Y2V4Ga3C3 [C2/c] by r²SCAN => V/N 13.9 A^3/atom